Computed values

We ran r2SCAN on rhombohedral gallium chromium sulfide (GaCr<sub>3</sub>S<sub>6</sub>) (R3, rhombohedral) and found that its total spin moment per formula unit is 9.0 μB.
We ran rev-vdW-DF2 on CClF3 (Cmc21) and found that its total spin moment per formula unit is 0.00 μB.